Within r²SCAN, Ba2AlGaSi2H2 (space group Cm) (remark: doubtful: it includes the strain energy of another functional's geometry) is found to have a ΔH_mix relative to BaGaSiH (P3m1) and BaAlSiH (P3m1) of 0.823 meV atom⁻¹.